DFT results

| Formula | Space group | Functional | Result |
|---|---|---|---|
| TlCu2Se2 | I4/mmm, tetragonal | SevenNet-0 (machine-learned potential) | volume of the unit cell (Z = 2) 213.8 Å³ |
| barium zinc pyrophosphate | P-1, triclinic | r2SCAN+rVV10 | volume of the conventional unit cell 281.8 Å³; number of atoms in the cell 22 |
| ZrCaGe2O7 | C2, monoclinic | MACE-MPA-0 (machine-learned potential) | cell volume V (Z = 2) 306.2 Å³ |
| KHgSb | P4/nmm | r2SCAN meta-GGA | volume of the unit cell (6 atoms) 195.5 Å³ |
| GaHf | P-6m2, hexagonal | GGA-PBEsol | unit-cell volume 38.00 Å³; number of atoms in the cell 2 |
| GeHgSTe | P4/mmm, tetragonal | RPBE | unit cell volume (4 atoms) 103.7 Å³ |
| chalcopyrite InAuTe2 | - | PET-OMAD-S (machine-learned potential) | unit cell volume (16 atoms) 525.8 Å³ |
| Ti2Ru3PtAl2 | P4/mmm | r2SCAN meta-GGA | conventional cell volume (Z = 1) 112.7 Å³; volume per atom 14.08 Å³ |
| Au2AgSn2 | P3m1 | GGA-PBEsol | cell volume V 108.6 Å³; number of atoms in the cell 5 |
| PtHfSi | Pnma, orthorhombic | PET-OMAD-S (machine-learned potential) | unit cell volume 189.4 Å³; number of formula units Z 4 |
| lanthanum gallate | Pm-3m, cubic | rSCAN | unit cell volume (5 atoms) 59.19 Å³ |
| hcp ruthenium | P6_3/mmc, hexagonal | DFT-LDA | unit cell volume 26.25 Å³; number of atoms in the cell 2 |
| NbTiCN | P2/m | HSE06 hybrid DFT | unit cell volume (8 atoms) 81.57 Å³ |
| Al4Mn5V | P4/mmm, tetragonal | r2SCAN meta-GGA | unit cell volume 140.1 Å³; number of formula units Z 1; volume per atom 14.01 Å³ |
| Cu3Ti3N | Fd-3m, cubic | r2SCAN meta-GGA | unit cell volume 1387 Å³; number of atoms in the cell 112 |
| Pb2MgWO6 | Pnnm | r2SCAN meta-GGA | unit cell volume (20 atoms) 254.4 Å³ |
| Ni4Pd4Ge3Si5 | Pm, monoclinic | GGA-PBEsol | cell volume V (16 atoms) 218.8 Å³ |
| NaCa2PO | P4/mmm | SOGGA | cell volume V 92.11 Å³; number of formula units Z 1; volume per atom 18.42 Å³ |
| InPt6Fe | P4/mmm, tetragonal | BEEF-vdW | volume of the unit cell 128.6 Å³; number of formula units Z 1 |
| cadmium tetraphosphide | P2_1/c, monoclinic | r2SCAN+rVV10 | unit-cell volume (Z = 2) 204.0 Å³ |
| Sn4Pt | Ccce, orthorhombic | revTPSS | unit cell volume 465.7 Å³; number of atoms in the cell 20 |
| ZnCd5S3Se3 | P3m1, trigonal | revPBE | conventional cell volume 327.5 Å³; number of atoms in the cell 12; volume per atom 27.29 Å³ |
| brookite TiO2 | Pbca | r2SCAN meta-GGA | volume of the unit cell 258.5 Å³; number of atoms in the cell 24 |
| Cd3SeTe2 | P3m1, trigonal | Stillinger-Weber (force field) | unit cell volume (Z = 1) 190.8 Å³; volume per atom 31.79 Å³ |